r²SCAN run on tetragonal intermetallic InBi (P4/nmm, No. 129) finished: net magnetic moment = 0.00 μB per formula unit
r²SCAN run on orthorhombic NbAlB (niobium aluminum boride) (Cmcm, No. 63) finished: total magnetic moment per formula unit = 0.00 μB
r2SCAN+U run on Eu2NiO4 (I4/mmm) finished: total magnetic moment per formula unit = 11.20 μB
r2SCAN+rVV10 run on AgSbS16F6 (C2/c) finished: total magnetic moment per formula unit = 0.00 μB
PBE run on CrTiZrN3 (Imm2) (remark: another spin order may be lower) finished: total magnetic moment per formula unit = 2.14 μB
PBE run on tetragonal intermetallic Hf₆Fe₇Ga₁₆ (I4/mmm, No. 139) (remark: another spin order may be lower) finished: net magnetic moment = 1.36 μB/formula unit
r2SCAN+U run on monoclinic Ba₄Sr₂La₂Co₄O₁₅ (Cc, No. 9) finished: net magnetic moment = 8.00 μB/formula unit
PBEsol run on tetragonal Ti₈O₅N₃F₈ (P4/mmm, No. 123) finished: magnetic moment = 0.00 μB per formula unit
r²SCAN run on orthorhombic intermetallic NiCo₃Ru (Cmcm, No. 63) (remark: another spin order may be lower) finished: magnetic moment per formula unit = 6.84 μB
r²SCAN run on orthorhombic MgCuAs (magnesium copper arsenide) (Pmm2, No. 25) finished: total magnetization per formula unit = 0.00 Bohr magnetons
r²SCAN run on tetragonal MoFe₂ScN (molybdenum iron scandium nitride) (P4/mmm, No. 123) (remark: not the ground state) finished: total magnetic moment per formula unit = 4.25 μB
r²SCAN run on tetragonal Tb₂InGe₂ (terbium indium germanide) (P4/mbm, No. 127) (remark: 4f moments left out) finished: net moment per formula unit = 0.00 μB